* (10-11)-oriented trigonal YAlSi2 surface (space group #164), Si-terminated, with Al beneath: DFT (r2SCAN) directionally averaged tensile surface stress 0.3 N/m
* monoclinic K2RuCl6 (potassium hexachlororuthenate(IV)) (space group #12), (1 0 0) face, Cl-terminated, with K beneath: r2SCAN+rVV10 directionally averaged tensile surface stress 0.0 N/m
* (21-30)-oriented 2H-silver gallium oxide surface, AgO2-terminated, with 2 Ga beneath: DFT (r2SCAN) directionally averaged tensile surface stress 0.9 N/m
* (0 0 1)-oriented monoclinic RbUO3Cl surface (space group #11), Cl-terminated, with RbO beneath: DFT (r2SCAN) directionally averaged tensile surface stress 0.4 N/m
* FeTi2(PO4)3 (space group R-3c), (01-12) surface, ending in half a plane of O over half a plane of Fe, half a plane of O and 2 O: DFT (r2SCAN) directionally averaged tensile surface stress 0.8 N/m
* C15 HfW2 (space group Fd-3m), (110) surface, ending in half a plane of W over HfW: DFT (r2SCAN) directionally averaged tensile surface stress 2.9 N/m
* Tm2Al3Si2 (space group C2/m), (11-2) surface, ending in Si over Tm2Al3: DFT (r2SCAN) directionally averaged tensile surface stress 1.1 N/m
* (0 0 1)-oriented orthorhombic ZrMoGe surface (space group #62), Zr-terminated, with Ge beneath: DFT (r2SCAN) directionally averaged tensile surface stress 2.8 N/m
* (1 1 0)-oriented orthorhombic CrNiB3 surface (space group #63), terminated by a half-occupied layer of Cr, with a half-occupied layer of Cr and Ni beneath: DFT (r2SCAN) directionally averaged tensile surface stress -0.4 N/m
* (1 0 0)-oriented tetragonal In2AlAs3 surface (space group #119), In2AlAs3-terminated, with In2AlAs3 beneath: r2SCAN+rVV10 directionally averaged tensile surface stress 0.6 N/m
* Zr3C (space group R-3m), (10-11) surface, ending in half a plane of Zr over Zr and C: DFT (r2SCAN) directionally averaged tensile surface stress 1.0 N/m
* (0 0 1)-oriented monoclinic Ba5CrN5 surface (space group #12), Ba-terminated, with N beneath: r2SCAN+rVV10 directionally averaged tensile surface stress 0.0 N/m